DFT results

r²SCAN+rVV10 predicts that Rb<sub>2</sub>GeO<sub>2</sub>S (C2/c) has a density of 4.29 g/cm³ and a cohesive energy of 4.11 eV/atom.
r²SCAN+rVV10 gives Ca<sub>2</sub>Cu (Pnma) a density of 2.64 g/cm³, an energy above competing phases of -5 meV/atom, a cohesive energy of 2.92 eV/atom and a states at Fermi level of 0.70 per eV per atom.
r²SCAN gives NaLi<sub>2</sub>Ru<sub>6</sub>O<sub>12</sub> (P-6) a density of 6.57 g/cm³.
r²SCAN predicts that HfFe<sub>4</sub>Pt (F-43m) has a density of 12.1 g/cm³.
r²SCAN predicts that PdO2F (C2221) has a density of 5.682 g/cm³, a mean distance to the nearest neighbour of 1.672 Å, a lattice constant b of 6.444 Å, a lattice constant c of 5.064 Å and a mean distance from the Pd site to its 4 nearest neighbours of 2.027 Å.
r²SCAN predicts that Bi<sub>2</sub>MgTiO<sub>6</sub> (R3) has a density of 7.72 g/cm³, an energy above competing phases of 14 meV/atom and a cohesive energy of 5.05 eV/atom.
r²SCAN+rVV10 gives Cu<sub>2</sub>OF<sub>2</sub> (C2/c) a density of 5.50 g/cm³, an energy above competing phases of -7 meV/atom and a cohesive energy of 4.02 eV/atom.
r²SCAN+rVV10 predicts that InZrSbO<sub>6</sub> (P321) has a density of 6.33 g/cm³ and a cohesive energy of 5.60 eV/atom.
r²SCAN+rVV10 predicts that glassy 32.5Ta<sub>2</sub>O<sub>5</sub>-38.4ZrO<sub>2</sub>-29.1HfO<sub>2</sub> (mol%) (remark: a learned potential made the glass) has a density of 7.548 g/cm³, a Young's modulus of 113.260 GPa, a mean coordination of the cations of 6.155, a mean bond length of 2.053 Å and a formation energy of -3.341 eV/atom.
r²SCAN+rVV10 predicts that glassy Ge<sub>12</sub>As<sub>7</sub>S<sub>81</sub> (remark: a learned potential made the glass) has a density of 2.44 g/cm³.
r²SCAN predicts that Ti<sub>3</sub>MnGa<sub>2</sub>C<sub>2</sub> (P3m1) has a density of 5.77 g/cm³.
r²SCAN gives Cu<sub>2</sub>Ge<sub>2</sub>O<sub>5</sub> (P-1) a density of 5.33 g/cm³, an energy above competing phases of 72 meV/atom and a cohesive energy of 4.62 eV/atom.
r²SCAN+rVV10 predicts that ZnMn2SiS5 (C222) has a density of 3.23 g/cm³, an energy above competing phases of 37 meV/atom and a cohesive energy of 4.14 eV/atom.
r²SCAN predicts that Ti<sub>2</sub>O<sub>2</sub>F (I4/mmm) (treated as non-magnetic) has a density of 4.72 g/cm³, a cohesive energy of 6.25 eV/atom and a states at Fermi level of 0.475 per eV per atom.
r²SCAN+U predicts that Ag<sub>2</sub>Ni<sub>3</sub>(HPO<sub>4</sub>)(PO<sub>4</sub>)<sub>2</sub> (Ima2) has a density of 4.92 g/cm³.
r²SCAN+rVV10 predicts that Y<sub>2</sub>MnTe<sub>7</sub> (Cmcm) has a density of 6.16 g/cm³.
r²SCAN+rVV10 gives RuRhInSb<sub>4</sub> (P-1) a density of 8.18 g/cm³, an energy above competing phases of 60 meV/atom and a cohesive energy of 4.07 eV/atom.
r²SCAN+U predicts that Y<sub>2</sub>Cu<sub>2</sub>O<sub>5</sub> (Pna2<sub>1</sub>) has a density of 5.42 g/cm³ and an energy above competing phases of 20 meV/atom.
r²SCAN+U predicts that Ba<sub>5</sub>AgV<sub>3</sub>O<sub>12</sub> (P6<sub>3</sub>/m) has a density of 4.93 g/cm³ and an energy above competing phases of 46 meV/atom.
r²SCAN predicts that Sc<sub>4</sub>As<sub>3</sub>Se (Cmmm) has a density of 4.91 g/cm³, an energy above competing phases of 1 meV/atom, a cohesive energy of 5.10 eV/atom and a states at Fermi level of 0.24 per eV per atom.
r²SCAN predicts that Sr3Hf2Ta2N8 (C2/m) has a density of 8.46 g/cm³, an energy above competing phases of 71 meV/atom and a cohesive energy of 6.27 eV/atom.
PBEsol gives BaSrCuSi (R3m) a density of 4.08 g/cm³, an energy above competing phases of -2 meV/atom and a states at Fermi level of 0.83 per eV per atom.
r²SCAN+rVV10 gives TaAlSi (Fdd2) a density of 8.56 g/cm³, an energy above competing phases of 71 meV/atom, a cohesive energy of 6.02 eV/atom and a states at Fermi level of 0.28 per eV per atom.
r²SCAN+rVV10 gives ZrNO<sub>4</sub> (P-1) a density of 3.72 g/cm³, an energy above competing phases of 56 meV/atom and a cohesive energy of 5.66 eV/atom.
r²SCAN+rVV10 predicts that glassy 61.3Ta<sub>2</sub>O<sub>5</sub>·38.7HfO<sub>2</sub> (remark: a learned potential made the glass) has a density of 7.954 g/cm³, a Young's modulus of 100.809 GPa, a mean coordination of the cations of 5.839, a mean bond length of 2.002 Å and a formation energy of -3.178 eV/atom.
r²SCAN predicts that Rb5SnF4 (I-4) has a density of 3.88 g/cm³, an energy above competing phases of 64 meV/atom and a cohesive energy of 3.36 eV/atom.
r²SCAN+rVV10 predicts that Mo<sub>2</sub>N (P6<sub>3</sub>/mmc) has a density of 9.54 g/cm³, a cohesive energy of 6.00 eV/atom and a states at Fermi level of 0.799 per eV per atom. As measured, Mo2N (phase not stated) has a density of 9.46 g/cm³.
r²SCAN+rVV10 gives glassy 63SnO<sub>2</sub>-32ZnO-5ZrO<sub>2</sub> (mol%) (remark: a learned potential made the glass) a density of 6.169 g/cm³, a Young's modulus of 110.919 GPa, a mean coordination of the cations of 5.369, a mean bond length of 2.048 Å and a formation energy of -1.801 eV/atom.
r²SCAN predicts that BaYMg<sub>17</sub> (R3m) has a density of 2.23 g/cm³, an energy above competing phases of 15 meV/atom, a cohesive energy of 1.90 eV/atom and a states at Fermi level of 0.47 per eV per atom.
r²SCAN+rVV10 predicts that BaCuBiP (P4/nmm) has a density of 6.99 g/cm³.
r²SCAN gives Ni<sub>2</sub>Ge<sub>3</sub> (P6<sub>3</sub>/mmc) (treated as non-magnetic) a density of 7.65 g/cm³, a cohesive energy of 4.36 eV/atom and a states at Fermi level of 0.295 per eV per atom.
r²SCAN gives K2CdSnTe4 (I-4) a density of 4.23 g/cm³ and a cohesive energy of 2.63 eV/atom.